DFT results

WC gives CdZn2CuSc3Si2 (Amm2, No. 38) (remark: doubtful: it includes the strain energy of another functional's geometry) a formation energy referenced to the P-62m phases of Sc3CuZn3Si2 and Sc3CuCd3Si2 of 4.638 meV/atom.
DFT-HSE06 predicts that I-42d ZnSnAs2(101) with an I-42d AgGaSe2(101) overlayer (remark: this method missed its lab check) has a valence band discontinuity ΔEv (positive if higher in AgGaSe2) of -1.13 eV and a conduction band discontinuity ΔEc (positive if higher in AgGaSe2) of -0.40 eV.
vdW-DF3-opt1 gives Sn2TiS4Se2 (P-3m1, No. 164) an average volume per atom of 22.4 Å³ per atom.
DFT-r2SCAN predicts that Co2Y3B2N3 (I4/mmm, No. 139) has an average volume per atom of 11.9 Å³ per atom.
DFT-r2SCAN predicts that Pd8Ge2As (C2/m, No. 12) has a mean Pd Bader volume of 16.0 Å^3, a mean Ge Bader volume of 12.4 Å^3 and a mean As Bader volume of 14.4 Å^3.
rVV10 predicts that C3Te8 (P-1) (at 1 GPa) has an average volume per atom of 28.6 Å³ per atom.
PET-MAD-S 1.6+D3(BJ) (machine-learned potential) gives C3H5Br5NNb (Pna21, No. 33) an isotropic shear modulus μ (Hill approximation) of 4.01 GPa, a Hill-averaged Young's modulus of 10.39 GPa and a ν (Hill average) of 0.294.
DFT-r2SCAN gives the Sn6Fe6Sc(10-11) surface (P6/mmm, No. 191) (terminated by 2 Sn, with 3 Fe beneath) a specific surface energy of 1.07 J/m2.
DFT-r2SCAN predicts that Ti5PdPt4 (P4/mmm) has a density of states at the Fermi level with spin-orbit coupling of 0.63 per eV per atom.
r²SCAN+rVV10 predicts that P63mc InN(0001)A/Pmn21 Cu2ZnSiS4(010) has a work of separation (WoS) of 1.08 J/m2, a minimum atom–atom distance between film and substrate of 1.73 Å and an interface dipole potential step ΔV of -0.144 eV.
DFT-r2SCAN predicts that AlAuS2 (R-3m, No. 166) has an elastic stiffness constant C11 of 123 GPa, an elastic stiffness constant C12 of 38.7 GPa, an elastic stiffness constant C13 of 51.5 GPa, an elastic stiffness constant C33 of 349 GPa, an elastic stiffness constant C44 of 13.3 GPa and an elastic stiffness constant C14 of 7.5 GPa.
DFT-r2SCAN predicts that CaScGa3 (Cmcm) has a Ca-site Vzz of 0.68 ×10²¹ V/m², an electric field gradient asymmetry η at the calcium nucleus of 0.75, a Ca quadrupolar coupling constant CQ (absolute value) of 0.675 MHz, a highest-frequency Ca NQR line of 0.136 MHz, a Sc-site Vzz of -1.68 ×10²¹ V/m² and an electric field gradient asymmetry η at the scandium nucleus of 0.13.
DFT-r2SCAN predicts that Y5CsS8 (C2/m, No. 12) (-3.6% (001) biaxial strain) has an average volume per atom of 26.2 Å³ per atom.
MACE-MPA-0+D3(BJ) (machine-learned potential) gives Zr2TiHfS6Se2 (Cm, No. 8) (remark: doubtful: the cell and its end members may not have kept one structure) a formation energy referenced to the Pm phases of HfZrS3Se and TiZrS3Se of 3.280 meV/atom.
DFT-r2SCAN gives V(Ti)⁰ in Ti5Te4 (I4/m, No. 87) (Wyck. 8h, x/a = 0.32, y/b = 0.39, z/c = 0, Ti-rich chemical potentials) an unrelaxed E_form of 1.01 eV.
DFT-r2SCAN gives CuPt3La2As4 (P-4m2, No. 115) an unscreened plasma energy of the conduction electrons of 3.52 eV, a minimum Drude plasma frequency over polarization directions of 2.36 eV, an energy of the lowest-lying plasmon of 14.83 eV, a solar absorptivity of the opaque material of 47 %, a visible light transmission (VLT) through a 10 nm film of 28 % and a spectral width of the hyperbolic regime of 0.00 eV.